First-principles data

We ran PBE on HfSbNS [#11] and found that its cell volume (16 atoms) is 331.2 Å³.